Mn$_5$Co$_6$Al [Cmmm]; r2SCAN; magnetic moment 20.02 μB/formula unit
SrReO$_3$ [Imma]; BEEF-vdW; magnetic moment 0.00 μB/formula unit
RaSrMo2O8 [P-3m1]; HSE06; magnetic moment 0.00 μB/formula unit
KAu$_5$Cd$_4$ [P4/mmm]; r2SCAN; magnetic moment 0.00 μB/formula unit